Task: estimate the r2SCAN result for the cesium magnesium scandium fluoride Cs₂Mg₃ScF₁₂ (space group R3̄m).
Answer: degree of transport spin polarisation -100 %